| Compound | Symmetry | Case | Functional | Remark | Result |
|---|---|---|---|---|---|
| cubic ordered Hg0.75Zn0.25S | P-43m | Zn-site vacancy, at the allowed chemical potentials that minimize its formation energy | r2SCAN+rVV10 with HSE06 band edges | further charges may be stable | formation energy in the +4 charge state with the Fermi level at the valence band maximum -0.18 eV; formation energy in the +3 charge state with the Fermi level at the valence band maximum 0.36 eV; formation energy in the +2 charge state with the Fermi level at the valence band maximum 0.53 eV; formation energy in the +1 charge state with the Fermi level at the valence band maximum 1.40 eV; formation energy in the 0 charge state with the Fermi level at the valence band maximum 1.63 eV; formation energy in the -2 charge state with the Fermi level at the valence band maximum 2.79 eV |
| tetragonal Ba2LuTaO6 | I4/m | - | DFT (r2SCAN) | - | magnetization M 0.00 μ_B/atom |
| rhombohedral CaIn5O8 | R-3m | - | DFT (r2SCAN) | - | B0 144 GPa |
| Pnma SrZrO3(010) on P-6m2 WN(10-10) | - | - | r2SCAN+rVV10 | an idealized interface; this method failed its lab check | inverse areal capacitance of the interface with ions held fixed 1.8 m²/F; additional equivalent oxide thickness (EOT) with clamped ions 0.6 angstrom |
| LaOAt | - | neutral O-site vacancy in a sheet, 24-atom supercell, referenced to the pure elements | optPBE-vdW | doubtful: it includes the strain energy of another functional's geometry | formation energy 6.88 eV |
| tetragonal ordered Cs0.5Rb0.5H | P4/mmm | - | r2SCAN+rVV10 | - | electron effective mass 0.50 mₑ |
| Hf2NiGe | P21/m | - | DFT (r2SCAN) | - | B0 153 GPa |
| rhombohedral MnTi(BO3)2 | R-3 | temperature: 300 K | r2SCAN+U | - | cutoff frequency for 50% of the phonon heat transport 101 cm-1; cutoff frequency for 90% of the phonon heat transport 248 cm-1 |
| zincblende Ge0.5Si0.5 | - | - | DFT (r2SCAN) | - | vibrational free energy F_vib at T = 50 K 49 meV atom⁻¹; vibrational free energy F_vib at T = 100 K 47 meV atom⁻¹; vibrational free energy F_vib at T = 200 K 35 meV atom⁻¹; vibrational free energy F_vib at T = 298 K 13 meV atom⁻¹; vibrational free energy F_vib at T = 600 K -91 meV atom⁻¹; vibrational free energy F_vib at T = 1000 K -287 meV atom⁻¹ |
| trigonal Pb2(BO3)Br | P321 | - | DFT (r2SCAN) | - | E_form -1.79 eV per atom |
| MgZnS2 | Pmn21 | - | DFT (r2SCAN) | - | electron polaron coupling constant α 0.736; conduction-band polaron binding energy 35 meV; conduction-band polaron mass 0.28 mₑ; hole polaron coupling constant (Froehlich alpha) 1.57; Eb (hole polaron) 75 meV |
| tetragonal YRhBi2 | P4/nmm | - | r2SCAN+rVV10 | - | N(EF) 0.50 per eV per atom |
| C26H34Br4Ru2 | P-1 | - | r2SCAN+rVV10 | - | energy offset between the first and second valence bands 0.00 eV |
| KRuRhAs2 | I-4m2 | - | DFT (r2SCAN) | - | bare plasma frequency ωpl 2.86 eV; RMS Fermi velocity 5.03 ×10⁵ m/s; λ × ρ0 31.3 ×10⁻¹⁶ Ω m²; ωp,min 1.23 eV; max. plasma freq. 3.39 eV; ρ × λ (best axis) 22.8 ×10⁻¹⁶ Ω m² |
| hexagonal TiNi6P4 | P-6m2 | - | r2SCAN-L | doubtful: it includes the strain energy of another functional's geometry | E_form -0.55 eV per atom |
| monoclinic AmTiSiO5 | Cc | - | r2SCAN+U | - | E_form -3.28 eV per atom |
| orthorhombic Rb2Pd3Se4 | Fddd | F at the Se position | r2SCAN+rVV10 with HSE06 band edges | - | ZPL (e⁻ capture at q = +1) 0.92 eV; reorganization energy for electron capture by the q = +1 defect 0.28 eV; ⟨ħω⟩ (e⁻ capture, initial q = +1) 12 meV; lower limit on the Huang–Rhys factor for electron capture by a center of charge +1 22.8; classical energy barrier to non-radiative electron capture by the defect in charge state +1 0.38 eV; free-to-bound emission peak (radiative electron capture, initial q = +1) 0.65 eV |
| olivine-type NiPO4 | - | - | r2SCAN+U | - | P–O nearest-neighbor distance 1.52 angstrom; Ni–O nearest-neighbor distance 1.88 angstrom |
| WSe2 (0001) on PtF4 (110) | - | - | r2SCAN+rVV10 with HSE06 band edges | - | VBO (WSe2 − PtF4) 1.33 eV; CBO (WSe2 − PtF4) -0.561 eV |
| tetragonal ordered Cd0.5Hg0.5Se | P4/mmm | at a pressure of 0.5 GPa | PET-MAD-S 1.6 (machine-learned potential) | - | cell volume per atom 23.4 Å³/atom |
| monoclinic CuNb3O8 | P21/c | - | DFT (r2SCAN) | without LO-TO splitting | top zone-centre optical mode 852 cm-1 |
| B (10-11) covered by LiI (111) | - | - | r2SCAN+rVV10 | - | shortest distance across the interface 2.25 angstrom; interface dipole barrier -1.22 eV |
| tetragonal BaNdCo2O5 | P4/mmm | - | r2SCAN+U | - | total magnetic moment without the 4f contribution 0.00 μB per formula unit |
| tetragonal Ca3CuON2 | P4/mmm | - | hybrid DFT (HSE06) | - | calculated energy band gap 0.00 eV |
| tetragonal RbMgBi | P4/nmm | -0.75% (110) biaxial strain | DFT (r2SCAN) | - | strain-induced change in total energy 0.586 meV atom⁻¹; average in-plane normal stress (+ tensile, − compressive) -0.354 GPa |
| monoclinic Pb(SH)Br | C2/m | - | r2SCAN+rVV10 | - | hole effective mass along the b axis 0.70 mₑ; hole eff. mass (10° from c) 1.4 mₑ; hole effective mass at 10° from the normal to the bc plane 2.8 mₑ |
| triclinic Ni13Pd2 | P-1 | - | DFT (r2SCAN) | - | electric field gradient Vzz at Pd 2.40 ×10²¹ V/m²; electric field gradient asymmetry η at the palladium nucleus 0.24; magnitude of the Pd quadrupole coupling constant 38.3 MHz; highest nuclear quadrupole resonance frequency of palladium 11.4 MHz |
| stannite CuZn2InS4 | I-42m | - | r2SCAN with spin–orbit coupling | The undoped crystal's own electrons and holes change the coefficient by 10 μV/K or more up to 10¹⁸ per cm³ at 900 K, and the second set's often at heavier doping and lower temperature too. Those values hang on the gap, and on giving electrons and holes the same relaxation time. r2SCAN usually makes a gap too narrow. HSE06 gives these bands a gap of 2.04 eV | thermopower S (undoped, a direction, 900 K) -495 uV/K; thermopower S (undoped, c direction, 900 K) -498 uV/K |
| trigonal LiYCd2Te4 | P3m1 | bands: hse06, direction: fastest, kelvin: 300, field: 100, length: 50, deformation: 0.5 | ensemble Monte Carlo (on r2SCAN's valleys corrected by HSE06, with an input set by hand) | with an input chosen by hand, still rising where the simulation ends | electron vd,max 0.69 10⁷ cm/s |
| orthorhombic Al3SbTe3 | Pmm2 | temperature: 300 | r2SCAN+rVV10 | - | largest principal value of the r2SCAN BTE lattice thermal conductivity tensor at room temperature 10.78 W/(m K); mean κ_lat at room temperature with no phonon–isotope scattering (r2SCAN phonon BTE) 7.25 W/(m K); r2SCAN BTE 4ph share of heat-carrying phonon scattering at room temperature 16.0 %; phonon mean free path at 50% cumulative lattice thermal conductivity at room temperature (BTE, r2SCAN) 43.0 nm; κL along a at room temperature (BTE, r2SCAN) 10.78 W/(m K); κL along b at room temperature (r2SCAN, phonon BTE) 5.31 W/(m K) |
| Zn2Ga2O5 | R3m | - | hybrid DFT (HSE06) | - | calculated energy band gap 3.00 eV |
| hexagonal YNi2Al3 | P6/mmm | - | DFT (PBEsol) | - | lowest optical phonon frequency at Γ (imaginary shown as negative) 137.3 cm-1 |